DFT results

We ran r²SCAN on Li2SrSnO4 in I-42m and found that its effective mass of electrons is 0.47 m_0.